DFT results

We ran r²SCAN on FePd3 (I4/mmm) and found that its total magnetic moment is 4.17 μB/formula unit.
We ran HSE on GaCoF₆ (R-3) (remark: another spin order may be lower) and found that its net magnetisation is 4.0 μB per formula unit.
We ran r²SCAN on Co₅Pd₂Ni (R3m) (remark: another spin order may be lower) and found that its magnetic moment is 10.65 μB/formula unit.
We ran GGA-PBE on CuFeP (P-62m) (remark: another spin order may be lower) and found that its magnetic moment per formula unit is 1.89 μB.
We ran r²SCAN on ZrPdAs (Pmmn) and found that its total magnetic moment is 0.00 μB per formula unit.
We ran r2SCAN+rVV10 on Ac₂GeI₂ (R-3m) and found that its magnetic moment is 0.00 μB per formula unit.
When Ca2Sb (I4/mmm) is calculated with r²SCAN, the magnetic moment per formula unit is 0.00 μB.
We ran r²SCAN on Sr3Cr2O8 (R-3m) and found that its magnetic moment per formula unit is 2.00 μB.
When KLaNbRuO₆ (F-43m) is calculated with vdW-DF-cx (remark: doubtful), the magnetic moment is 0.00 μB per formula unit.
When ZrTe₃I₂O₁₈ (P-3) is calculated with r²SCAN, the total magnetic moment per formula unit is 0.00 μB.
When LiPd₂O₄ (I4₁/amd) is calculated with r²SCAN (remark: the magnetic order is undecided), the magnetic moment is 0.00 μB per formula unit.
We ran r²SCAN on Gd₂NiRh (Fm-3m) and found that its total magnetic moment is 14.2 μB per formula unit.
When Mg₂TiS₄ (Imma) is calculated with rev-vdW-DF2, the magnetic moment per formula unit is 0.00 μB.
When Hf₃ZrCo₄Ni₄In₄ (P-43m) is calculated with GGA-PBEsol (remark: another spin order may be lower), the net moment per formula unit is 2.77 μB.
We ran GGA-PBE on A15 V3Sb (Pm-3n) and found that its magnetic moment is 0.00 μB/formula unit.
When BeGeF₄ (P2₁) is calculated with r2SCAN+rVV10, the magnetic moment is 0.00 μB/formula unit.
We ran r2SCAN+SOC on Co₂Si (Fm-3m) (remark: doubtful; other calculations of this phase find no net moment) and found that its total magnetization per formula unit is 0.80 μ_B.
When K₂CdSnO₄ (Pmn2₁) is calculated with r2SCAN+rVV10, the net magnetisation is 0.00 μB per formula unit.
When LiSiBO₄ (I-4) is calculated with r2SCAN+rVV10, the net magnetic moment is 0.00 μB per formula unit.
We ran r²SCAN on MnAl₄ (Cm) and found that its total magnetic moment is 0.00 μB/formula unit.
When ScHfPt6 (Fm-3m) is calculated with r²SCAN, the net magnetic moment is 0.00 μB/formula unit.
When Co5NiAl2 (Amm2) is calculated with r²SCAN (remark: another spin order may be lower), the total magnetic moment per formula unit is 7.6 μB.
We ran r²SCAN on Ba₃Si₄Se (Pnma) and found that its net magnetic moment is 0.00 μB per formula unit.
We ran v2-sregTM on SrCoGaO₆ (P-31m) (remark: doubtful: the cells may be in different spin or electronic states, so their differences needn't come from the stated change; another spin order may be lower) and found that its total magnetic moment per formula unit is 2.24 μB.